Simulation summary

r2SCAN predicts that wurtzite GaN [P63mc] has a unit cell volume of 45.73 Å³ and a number of atoms in the cell of 4. r2SCAN gives V₂C [Pbcn, orthorhombic] a unit cell volume of 129.5 Å³ and a number of formula units Z of 4. HSE03 predicts that Mg₅Y [P2/m, monoclinic] has a unit cell volume of 147.9 Å³, a number of formula units Z of 1 and a volume per atom of 24.65 Å³. mBEEF gives Nb₂P₃ [P6̄m2, hexagonal] a unit cell volume of 83.54 Å³ and a number of atoms in the cell of 5. r2SCAN gives Al₂MoO₆ [P4₂/mnm, tetragonal] a unit cell volume of 172.6 Å³ and a number of formula units Z of 2. MACE-MPA-0 (machine-learned potential) predicts that WV₄Al [F4̄3m, cubic] has a unit cell volume of 344.2 Å³ and a number of formula units Z of 4. PBE gives NaMn₂O₄ [R3m, rhombohedral] a unit cell volume (hexagonal axes, Z = 6) of 499.8 Å³. PET-OMat-S (machine-learned potential) predicts that TiTaAl₂ [I4/mmm, tetragonal] has a unit cell volume (8 atoms) of 131.3 Å³. r2SCAN+rVV10 predicts that CrZn₃P₄ [P1̄, triclinic] has a unit cell volume (16 atoms) of 267.5 Å³ and a volume per atom of 16.72 Å³. MACE-MPA-0 (machine-learned potential) predicts that NaLiSn₄O₆ [P3̄m1, trigonal] has a unit cell volume of 201.5 Å³ and a number of formula units Z of 1. SevenNet-0 (machine-learned potential) predicts that CaSrGe₂O₆ [P4/mmm, tetragonal] has a unit cell volume of 111.9 Å³ and a number of atoms in the cell of 10. PBE0 gives Na2BiIO6 [Fm-3m] a unit cell volume of 563.7 Å³ and a number of atoms in the cell of 40.